Computed values

At the r²SCAN+U level, kröhnkite-type Na2Mn(SO4)2·2H2O shows a net magnetic moment μ of 0.00 μ_B/atom.
According to r2SCAN meta-GGA, CoF3 (space group Pm-3m, No. 221) has a net magnetic moment μ of 1.00 μ_B/atom.
According to HSE06 hybrid DFT, Bi8ScIn3Nb4O28 (space group P2/m, No. 10) has a net magnetic moment μ of 0.00 μ_B/atom.
According to r2SCAN meta-GGA, Ti2MoC2N (space group R-3m, No. 166) has a net magnetic moment μ of 0.00 μ_B/atom.
At the r2SCAN meta-GGA level, La2ScIn2 (space group P4/mbm, No. 127) shows a net magnetic moment μ of 0.00 μ_B/atom.
According to r²SCAN+rVV10, MnPo (space group F-43m, No. 216) has a net magnetic moment μ of 0.00 μ_B/atom.
At the r2SCAN meta-GGA level, MoReOs6 (space group P-6m2, No. 187) shows a net magnetic moment μ of 0.00 μ_B/atom.
According to r2SCAN meta-GGA, CoNi (space group R-3m, No. 166) has a net magnetic moment μ of 1.27 μ_B/atom. As measured, Co0.5Ni0.5 (alloy, Fm-3m) has a saturation moment per atom of 1.14 μB.
According to r2SCAN meta-GGA, Ti3Mn (space group Immm) has a net magnetic moment μ of 0.00 μ_B/atom.
At the r²SCAN+U level, LiMn4O8 (space group P212121) shows a net magnetic moment μ of 0.00 μ_B/atom.
According to HSE06+D3, La5Si3 (space group I4/mcm, No. 140) has a net magnetic moment μ of 0.00 μ_B/atom.
According to r2SCAN meta-GGA, CrNiRu3 (space group P21/m) has a net magnetic moment μ of 0.12 μ_B/atom.
At the HSEsol level, a thin film exposing the (001) face of EuVO4 (film thickness ~11 Å) shows a net magnetic moment μ of 1.00 μ_B/atom.
At the r²SCAN+U+rVV10 level, SrAg2MnBr8 (space group P2/m, No. 10) shows a net magnetic moment μ of 0.25 μ_B/atom.
At the r2SCAN meta-GGA level, GdIn3O6 (space group P2_1/c, No. 14) (remark: the magnetic order is undecided) shows a net magnetic moment μ of 0.00 μ_B/atom.
According to r²SCAN+rVV10, Rb5AmO4 (space group Pmmn) has a net magnetic moment μ of 0.00 μ_B/atom.